First-principles data

Crystal & Symmetry & Functional & Result \\
\hline
C₄H₁₄Na₂O₉S₄ & Pc, monoclinic & r2SCAN+rVV10 & elastic constant (C11) 27.7 GPa; elastic constant (C12) 16.7 GPa; elastic constant (C13) 14.2 GPa; elastic constant (C22) 36.1 GPa; elastic constant (C23) 16.2 GPa; elastic constant (C33) 39.2 GPa \\
Zr₂Te & Pnma, orthorhombic & r²SCAN & elastic constant (C44) 64.2 GPa; elastic constant (C55) 51.5 GPa; elastic constant (C66) 72.3 GPa \\